Calculated properties

optB88-vdW predicts that tetragonal LaNiAs2 (space group P4/nmm, no. 129) (+2% equibiaxial strain in (001)) has an electronic density of states near the Fermi level (within about 0.2 eV) of 0.676 states/eV per atom.
vdW-DF2 predicts that trigonal Ca2MgAg3(10-10) surface (space group P-3m1, no. 164) (13.0-Å-thick slab) (remark: doubtful) has an electronic density of states near the Fermi level (within about 0.2 eV) of 0.565 states/eV per atom.
MS-PBEl predicts that cubic Ba2ScAuSe6 (space group Fm-3m, no. 225) has an electronic density of states near the Fermi level (within about 0.2 eV) of 0.623 states/eV per atom.
r²SCAN gives B2 ScPt(110) surface (space group Pm-3m, no. 221) (9.2-Å-thick slab) an electronic density of states near the Fermi level (within about 0.2 eV) of 0.430 states/eV per atom.
rMS-RPBEl predicts that tetragonal MgYSn2 (space group P4/mmm, no. 123) has an electronic density of states near the Fermi level (within about 0.2 eV) of 0.462 states/eV per atom and a Fermi-surface average of v_F of 7.144 10⁵ m/s.
r²SCAN predicts that Ba3Pd2Ga2 (space group Immm) has an electronic density of states near the Fermi level (within about 0.2 eV) of 0.582 states/eV per atom.
GGA-PBEsol predicts that hexagonal TiRhP(10-10) surface (space group P-62m, no. 189) (5.4-Å-thick slab) (remark: doubtful: the cell's symmetry or starting geometry may have kept it from a lower structure) has an electronic density of states near the Fermi level (within about 0.2 eV) of 1.463 states/eV per atom.
r²SCAN predicts that cubic FeTaF6 (space group Fm-3m, no. 225) (ε_[001] = -2%, uniaxial) has an electronic density of states near the Fermi level (within about 0.2 eV) of 0.397 states/eV per atom, a spin polarisation near the Fermi level of -100 %, a largest single-site spin moment (m_max) of 3.397 μ_B, an E(ε) − E(0) of -16.50 meV per atom and a σ (uniaxial, tension positive) of -3.073 GPa.
SCAN+rVV10 predicts that 1T-tantalum disulfide has an electronic density of states near the Fermi level (within about 0.2 eV) of 0.490 states/eV per atom and a Fermi-surface average of v_F of 5.438 10⁵ m/s.
r²SCAN predicts that hexagonal BaMo3Te3(0001) surface (space group P63/m, no. 176) (11.4-Å-thick slab) has an electronic density of states near the Fermi level (within about 0.2 eV) of 0.485 states/eV per atom.
rev-vdW-DF2 gives cubic MoZn3(111) surface (space group Pm-3m, no. 221) (11.0-Å-thick slab) an electronic density of states near the Fermi level (within about 0.2 eV) of 0.561 states/eV per atom.
GGA-PBEsol predicts that Ti2Co3Ni2Al3 (space group P4mm) (+4.5% uniaxial strain along [100]) has an electronic density of states near the Fermi level (within about 0.2 eV) of 0.757 states/eV per atom, a spin polarisation near the Fermi level of -3.35 %, a largest single-site spin moment (m_max) of 0.445 μ_B, an E(ε) − E(0) of 5.900 meV per atom and a σ (uniaxial, tension positive) of 3.860 GPa.